First-principles data

B2 ZrCo in Pm-3m by r²SCAN → minimum plasma energy over polarizations 5.12 eV, solar absorptance αs (flat surface) 49 %, LSPR quality factor −ε′/ε″ (λ = 633 nm) 0.00, reflectivity at 633 nm 45 %, visible light transmittance of a 10 nm thick film 26 %
KNaCu4S4 in P2/m by r²SCAN → minimum plasma energy over polarizations 0.62 eV, solar absorptance αs (flat surface) 65 %, median-to-maximum ratio of the plasma frequencies along the three principal axes 0.65
trigonal Rb6HCl3 in P3m1 by r²SCAN → minimum plasma energy over polarizations 0.00 eV, solar absorptance αs (flat surface) 64 %, LSPR quality factor −ε′/ε″ (λ = 633 nm) 0.00, reflectivity at 633 nm 18 %, 633 nm reflectivity contrast between light polarizations 50 points
monoclinic Ca2Pt2Ge in C2/c by r²SCAN → minimum plasma energy over polarizations 2.32 eV